Sc2PN (space group P4/mmm), at 4.5 GPa by PET-OMat-S (machine-learned potential) -> lowest optical phonon frequency at Γ (imaginary shown as negative) -196.8 cm^-1
PtRhTa (space group P63/mmc) by DFT (PBEsol) -> lowest optical phonon frequency at Γ (imaginary shown as negative) 60.08 cm^-1
Y4Ge2N (space group I4/mmm) by PET-OMAD-S (machine-learned potential) -> lowest optical phonon frequency at Γ (imaginary shown as negative) 96.42 cm^-1
Ru4Zr2TiGe2Si2 (space group Immm) by PET-OMAD-S (machine-learned potential) -> lowest optical phonon frequency at Γ (imaginary shown as negative) 108.2 cm^-1
WScO4 (space group Cmmm) by hybrid DFT (HSE06) -> lowest optical phonon frequency at Γ (imaginary shown as negative) 118.1 cm^-1
Ti2ZrSe6 (space group R-3), +3% biaxial strain in the (0001) plane by rVV10 -> lowest optical phonon frequency at Γ (imaginary shown as negative) 48.77 cm^-1
BiHfLaO6 (space group P312) by DFT (r2SCAN) -> lowest optical phonon frequency at Γ (imaginary shown as negative) 76.36 cm^-1
Fe3Ni4 (space group Immm) by DFT (PBEsol) -> lowest optical phonon frequency at Γ (imaginary shown as negative) 89.86 cm^-1
SnNi (space group P6/mmm) by DFT (PBEsol) -> lowest optical phonon frequency at Γ (imaginary shown as negative) 79.95 cm^-1
WC-type MoC by DFT (r2SCAN) -> lowest optical phonon frequency at Γ (imaginary shown as negative) 513.7 cm^-1
Ga3Cu2 (space group P-3m1), on the lattice of Cu2Al3 by DFT (PBEsol) -> lowest optical phonon frequency at Γ (imaginary shown as negative) 95.77 cm^-1
linzhiite (FeSi2), -1.6% biaxial strain in the (001) plane by rev-vdW-DF2 -> lowest optical phonon frequency at Γ (imaginary shown as negative) 226.9 cm^-1
Cu3La4Ge (space group Pmm2), +2.4% biaxial strain in the (001) plane, other dimensions held by PET-MAD-S 1.6 (machine-learned potential) -> lowest optical phonon frequency at Γ (imaginary shown as negative) 42.93 cm^-1
NiAuCaGe2 (space group I-4m2) by PET-OMat-S (machine-learned potential) -> lowest optical phonon frequency at Γ (imaginary shown as negative) 36.56 cm^-1
InYS2 (space group R-3m), on the lattice of ScInS2 by MACE-MPA-0 (machine-learned potential) -> lowest optical phonon frequency at Γ (imaginary shown as negative) 58.14 cm^-1
Te2Se (space group P63mc), +3% uniaxial strain along [1-100], other dimensions held by DFT (LDA) -> lowest optical phonon frequency at Γ (imaginary shown as negative) 24.82 cm^-1